DFT results

monoclinic Sr6Te3SeS2 (C2/m, monoclinic) by r²SCAN+SOC -> intrinsic σ/τ along the most conductive axis at 900 K 7.9e-05 ×10¹⁸ per Ω m s, undoped conductivity-to-relaxation-time ratio in the second most conductive principal direction at 900 K 7.7e-05 ×10¹⁸ per Ω m s, σ/τ (no doping, third principal direction, T = 900 K) 5.8e-05 ×10¹⁸ per Ω m s
trigonal FeCo3Al2 (P-3m1, trigonal) by r²SCAN -> density ρ 7.02 g cm⁻³, energy above the convex hull of competing phases 26 meV per atom, E_coh per atom 4.75 eV per atom, N(EF) 0.34 per eV per atom
MgBeSn2As4 (I-4), (100) surface, 5.8 Å film by HSE06 -> surface EA 4.03 eV
triclinic SrZr7Ta8C16 (P-1, triclinic) by r²SCAN -> shear modulus 197 GPa, elastic modulus (E) 473 GPa
trigonal Nb2Ti3Cu4 (P-3m1, trigonal) by HSE06 -> density of states N(E) averaged over approximately EF ± 0.2 eV 0.770 states/eV per atom
triclinic PuS2O9 (P-1, triclinic) by r²SCAN -> total magnetic moment per atom 0.00 Bohr magnetons per atom
cubic Ba4Ga6O12S (I-43m, cubic) by r²SCAN -> vibrational Helmholtz energy A_vib at 50 K 58 meV per atom, vibrational Helmholtz energy A_vib at 100 K 55 meV per atom, vibrational Helmholtz energy A_vib at 200 K 40 meV per atom, vibrational Helmholtz energy A_vib at 298 K 18 meV per atom, vibrational Helmholtz energy A_vib at 600 K -89 meV per atom, vibrational Helmholtz energy A_vib at 1000 K -287 meV per atom
LaPdAl2 (Cmcm), (100) surface, ending in LaPdAl2 over LaPdAl2 by r²SCAN -> WF 4.00 eV
rhombohedral CaSc2ZrO6 (R3, rhombohedral) by r²SCAN -> C11 299 GPa, C12 145 GPa, C13 97.5 GPa, C33 220 GPa, C44 74.6 GPa, C14 9.9 GPa
hafnon (HfSiO4), interstitial fluorine atom, in the growth that favours it most by r²SCAN with HSE06 band edges (remark: further charges may be stable) -> formation energy for EF in the middle of the band gap 2.39 eV
orthorhombic LiP5 (Pna21, orthorhombic) by r²SCAN -> bulk modulus K 40 GPa
triclinic (C6H8N2)(C6I2F4) (P-1, triclinic) by r²SCAN+rVV10 -> C24 -1.6 GPa, C25 -1.4 GPa, C26 -0.3 GPa, C34 -4.3 GPa, C35 -11.6 GPa, C36 3.1 GPa
DyPdAl2 (Cmcm) by PBEsol -> density ρ 7.199 g cm⁻³, mean NN distance 2.637 Å, lattice constant a 4.293 Å, lattice constant b 9.979 Å, c 6.954 Å, mean distance between the palladium site and the 9 closest atoms 2.733 Å
rhombohedral CuCNSe (R3m, rhombohedral) by PBEsol -> bulk modulus K 48 GPa
hexagonal BaSrGa2Si2 (P63/mmc, hexagonal) by r²SCAN -> silicon electric field gradient (Vzz) -1.59 ×10²¹ V/m², quadrupole asymmetry parameter for silicon 0.00
monoclinic HgInS (C2/m, monoclinic) by r²SCAN+rVV10 -> number of electrons in occupied 5d states per Hg atom 10, mercury 5d band centre (filled states only, valence band top at zero) -5.93 eV, number of electrons in occupied 5s states per In atom 1.1, indium 5s band centre (filled states only, valence band top at zero) -5.89 eV, number of electrons in occupied 5p states per In atom 1.7, number of electrons in occupied 3p states per S atom 4.7
cubic Ca2Sn by HSE06 -> lowest zone-center optical phonon frequency (negative if imaginary) 146.8 cm⁻¹
trigonal TlInPaBr6 (P-31c, trigonal) by r²SCAN+rVV10 -> absolute difference between majority- and minority-spin VBM energies 1.18 eV, spin splitting between the conduction band edges 0.42 eV
rhombohedral BaCu2Al (R-3m, rhombohedral), +1.5% uniaxial strain along [0001] by LDA -> lowest zone-center optical phonon frequency (negative if imaginary) 59.42 cm⁻¹
trigonal Zr4Si2CN (P-3m1, trigonal), -2.25% biaxial strain in the (0001) plane, other dimensions held by MACE-MPA-0 (machine-learned potential) -> lowest zone-center optical phonon frequency (negative if imaginary) 85.60 cm⁻¹
SbRh3 (Pm-3m) by PBEsol+DMFT -> largest persistent d-electron local moment in the paramagnet 0.050 μB, maximum instantaneous local moment of a d shell 1.226 μB, ratio of the quasiparticle effective mass to the band mass 1.166
melt-quenched amorphous Ge–Te–S (29 at.% Ge, 7 at.% Te and 64 at.% S) by r²SCAN+rVV10 (remark: a learned potential made the glass; this method failed its lab check; its conductivities tend to be low) -> AF thermal conductivity at 600 K 0.197 W/m·K
LaScO3/K0.5Ag0.5TaO3 on K0.5Ag0.5TaO3(001) by a dielectric-dependent hybrid+SOC (remark: this method failed a lab check: barrier for electrons) -> conduction band offset Ec(K0.5Ag0.5TaO3) − Ec(LaScO3) -2.42 eV
tetragonal BaLaMgRuO6(100) surface (I-4, tetragonal), a half layer of O termination above a half layer of O and BaLaMgRuO2 by r²SCAN -> out-of-plane displacement of outer oxygen atoms (positive away from the slab centre) -0.27 Å
Bi2CdTcO6 (R3) by r²SCAN -> calculated band gap 1.54 eV
tetragonal LuScZnIn (I4/mmm, tetragonal) by HSE06 -> mean atomic volume 21.9 Å³/atom
tetragonal TiRu4Al3 (P4/mmm, tetragonal) by PET-OMat-S (machine-learned potential) (remark: without LO-TO splitting) -> maximum zone-center phonon frequency (no LO-TO splitting) 336 cm⁻¹
BeAl2Te4 (I-4) by Boltzmann equation in r²SCAN -> off-diagonal fraction κOD/κL at room temperature (BTE, r2SCAN) 0.41 %, max/min LTC anisotropy at room temperature (DFT-r2SCAN + BTE) 1.01, κ_lat along the lowest-conductivity axis (T = 300 K, BTE, r²SCAN) 9.79 W/m·K, mean relative phonon linewidth at room temperature (r2SCAN) 0.5 %, average lattice thermal conductivity at room temperature (r2SCAN) 9.88 W/m·K
orthorhombic KBa2O (Cmme, orthorhombic) by r²SCAN+rVV10 -> density ρ 2.51 g cm⁻³, energy above the convex hull of competing phases 23 meV per atom, E_coh per atom 3.45 eV per atom, N(EF) 0.67 per eV per atom
tetragonal Ca2RhIr3Si4 (P-4m2, tetragonal) by r²SCAN -> Ca 3d PDOS at EF (states/eV/Ca atom) 0.34, Rh 4d PDOS at EF (states/eV/Rh atom) 0.25, Ir 5d PDOS at EF (states/eV/Ir atom) 0.42, Si 3p PDOS at EF (states/eV/Si atom) 0.37
Mg3Au4Zn (P4/mmm) by r²SCAN (remark: metallic, and in good metals electrons carry most of the heat) -> carrier thermal conductivity at room temperature according to the Wiedemann–Franz law 89 W/m·K, bulk-to-shear modulus ratio 3.38, longitudinal sound velocity 3.52 km/s, speed of sound (transverse waves) 1.62 km/s, mean sound velocity vm 1.82 km/s, θ_Debye 211 K, minimum lattice contribution to the thermal conductivity 0.57 W/m·K
CaLaMgSn (F-43m) by r²SCAN -> shear modulus 21.0 GPa, elastic modulus (E) 53.6 GPa, Poisson's ratio 0.28, density ρ 4.52 g cm⁻³, bulk modulus of elasticity 40.2 GPa, universal anisotropy 4.1